| Compound | Symmetry | Case | Functional | Remark | Result |
|---|---|---|---|---|---|
| RhIrGa₄ | I4₁/amd | - | DFT (r2SCAN) | - | formation energy -0.46 eV per atom |
| KErP₄O₁₂ | P2₁ | - | hybrid DFT (HSE06) | 4f levels left out | calculated least direct gap 7.46 eV |
| Cs₂PbClBr₅ | I4mm | - | DFT-PBEsol | without LO-TO splitting | highest zone-center phonon frequency 232 cm⁻¹ |
| CuCd₂GaSe₄ | I4̄ | -1.2% biaxial strain in the (110) plane | hybrid DFT (HSE06) | - | lowest optical phonon at the zone centre (negative if imaginary) 50.02 cm⁻¹ |